DFT results

PBEsol gives neutral v(Si) (4-fold site) in Zr₃Ni₂Si₄ [C2/m] (27-atom supercell, referenced to the pure elements) an energy of formation of 3.40 eV. PBEsol gives CsGeO₆I [P312] (lattice fixed to that of RbGeO₆I) a min. optical phonon freq. at Γ (imag. as negative) of 74.04 cm⁻¹, a one-third of the trace of the high-frequency dielectric tensor of 3.283, a mean long-wavelength refractive index of 1.812 and a double refraction (n_e − n_o) of -0.196. r2SCAN+rVV10 predicts that La₄GaNTe [Cmcm] has a Drude plasma frequency of 2.12 eV, an RMS Fermi velocity of 2.62 ×10⁵ m/s, an interconnect figure of merit ρλ of 32.0 ×10⁻¹⁶ Ω m², a plasma frequency along the direction where it is lowest of 1.65 eV, a largest principal plasma frequency of 2.33 eV and a resistivity–mean free path product along the best axis of 26.1 ×10⁻¹⁶ Ω m². r2SCAN+U gives NiAl2O4 [Imma] a B/G ratio of 2.51, a compressional wave velocity of 8.47 km s⁻¹, a shear sound velocity of 4.32 km s⁻¹, a Debye-averaged speed of sound of 4.84 km s⁻¹, a Debye temperature (Θ_D) of 682 K and a minimum lattice thermal conductivity κ_min of 2.1 W m-1 K-1. r2SCAN gives amorphous Ti₀.₆₅Al₀.₃₅O₁.₈₂₅ (remark: a learned potential made the glass) a static dielectric constant of 19.857. r2SCAN+rVV10 with HSE06 band edges predicts that Hᵢ in AgCu₂TaSe₄ [P4̄2m] has a (0/+) charge transition level above the VBM of 0.82 eV, a (0/+) charge transition level below the CBM of 1.49 eV, a (-/0) charge transition level above the VBM of 1.28 eV and a (-/0) charge transition level below the CBM of 1.03 eV. HSE06 predicts that Tl₅V₃Cl₁₂ [P6̄2m] has a theoretical spin-resolved band gap (one channel) of 3.50 eV. r2SCAN+rVV10 gives Sr₄Te₃Se [P2/c] (temperature: 300 K) a phonon frequency at 50% of cumulative κ_lat (grain size 100 nm) of 57 cm⁻¹ and a phonon frequency at 90% of cumulative κ_lat (grain size 100 nm) of 97 cm⁻¹.